- AlTa₂B₆ (#166): DFT (PBE) (remark: doubtful: the cell and its end members may not have kept one structure) mixing energy relative to AlB₂ and TaB₂ in the P6/mmm structure -3.650 meV per atom